Calculated properties

[DFT (r2SCAN)] europium sulfide EuS₂ (space group I4/mcm, no. 140): V/N = 22.5 Å3/atom